crystal; space group; case; method; remark; result
InAgZr2; Cmmm; -; PET-MAD-S 1.6 (machine-learned potential); -; highest zone-center phonon frequency of the computed cell 183.1 1/cm
ZnMgSeS; Pna21; -; DFT-r2SCAN; -; "highest zone-center phonon frequency of the computed cell 352.3 1/cm; ΔH_mix relative to MgZnS2 (Pna21) and MgZnSe2 (Pna21) 0.738 meV per atom"
As2SeSBr2; Pm; -; HSE06+D3; -; "highest zone-center phonon frequency of the computed cell 352.5 1/cm; ΔH_mix relative to AsSeBr (P21/m) and AsSBr (P21/m) 3.008 meV per atom"
AlGaBaSe4; P4/nbm; -; optB88-vdW; -; highest zone-center phonon frequency of the computed cell 378.2 1/cm
Ge2SnSSe2; C2; ordered C2 structure with 56% unlike-atom pairs; PET-OMAD-S (machine-learned potential); -; "highest zone-center phonon frequency of the computed cell 213.0 1/cm; energy difference ΔE with respect to the Imm2 ordered configuration -2.974 meV per atom"
InMnAgS3; P1; (001) plane strained biaxially by +2%, remaining dimensions unchanged; DFT-PBEsol; -; "highest zone-center phonon frequency of the computed cell 317.4 1/cm; highest spin moment of any atom 4.040 μ_B; elastic strain energy 7.215 meV per atom; average in-plane stress (tensile positive) 2.483 GPa"
AlAuLa4; P4/mmm; -; DFT-r2SCAN; doubtful: the cells may differ in a second way, such as a distortion that only some of them made, so their differences needn't come from the stated change; highest zone-center phonon frequency of the computed cell 206.4 1/cm
CsRbInBr5; Pmmm; -; DFT-PBEsol; -; highest zone-center phonon frequency of the computed cell 194.5 1/cm
PbSn5S2Se2Te2; Amm2; -; DFT-PBEsol; -; highest zone-center phonon frequency of the computed cell 179.2 1/cm
half-Heusler RhHfAs; F-43m; -; DFT-PBEsol; -; highest zone-center phonon frequency of the computed cell 217.4 1/cm
ZnMgHg4Se4Te2; C222; -; DFT-r2SCAN; -; "highest zone-center phonon frequency of the computed cell 267.1 1/cm; ΔH_mix relative to Hg2ZnSe2Te (I-4m2) and Hg2MgSe2Te (I-4m2) -0.562 meV per atom"
AsSBr; P21/m; -; PET-OMat-S+D3(BJ) (machine-learned potential); -; highest zone-center phonon frequency of the computed cell 335.7 1/cm
Pb6S2Te3Se; Amm2; -; PET-MAD-S 1.6 (machine-learned potential); -; highest zone-center phonon frequency of the computed cell 175.6 1/cm
MoKCs2Br4F2; I4/mmm; -; DFT-PBEsol; -; highest zone-center phonon frequency of the computed cell 489.6 1/cm
RhMo3; Pm-3n; -; DFT-PBEsol; -; "highest zone-center phonon frequency of the computed cell 283.7 1/cm; polycrystalline Poisson's ratio ν (Hill average) 0.333; longitudinal sound speed in the polycrystalline material 6.280 km/s; polycrystalline shear wave velocity 3.140 km/s; Debye temperature ΘD from the average sound velocity 425.8 K"
HgMg2S3; Cm; -; DFT-HSE06; -; highest zone-center phonon frequency of the computed cell 364.1 1/cm
ordered Sr0.25Ca0.75O; P-43m; -; DFT-r2SCAN; -; "highest zone-center phonon frequency of the computed cell 450.1 1/cm; ΔH_mix relative to CaO (F-43m) and SrO (F-43m) 11.00 meV per atom"